| Crystal | Symmetry | System | Method | S at carrier concentration 1e+18 cm⁻³ and T = 300 K [μV K⁻¹] | S at carrier concentration 1e+19 cm⁻³ and T = 300 K [μV K⁻¹] | S at carrier concentration 1e+20 cm⁻³ and T = 300 K [μV K⁻¹] |
|---|---|---|---|---|---|---|
| perovskite potassium magnesium trifluoride | #221 | n-type carriers | HSE06+SOC | -408 | -217 | -70 |